Computed values

Calculations on iridium monoboride (IrB) (space group Cmcm, no. 63) with PBEsol with spin–orbit coupling yield a resistivity rise at 300 K of 0.39 % per K, a resistivity at 77 K of 2.1 μΩ cm, a resistivity of 8nm wire along best of three axes at 300 K of 24 μΩ cm, a current weighted mean free path at 300 K of 28 nm, a Drude lifetime at 300 K of 34 fs and an electronic thermal conductivity by Wiedemann Franz at 300 K of 58 W/(m K).

Calculations on Y4Ru3Zn (space group P4/mmm) with r2SCAN yield a resistivity rise at 300 K of 0.35 % per K, a resistivity at 77 K of 2.3 μΩ cm, a resistivity of 8nm wire along best of three axes at 300 K of 20 μΩ cm, a current weighted mean free path at 300 K of 13 nm, a Drude lifetime at 300 K of 19 fs and an electronic thermal conductivity by Wiedemann Franz at 300 K of 57 W/(m K).